- FeRuTa₂O₈ in Imm2: r2SCAN+U theoretical density 7.97 g/cm3, energy relative to competing phases 47 meV atom⁻¹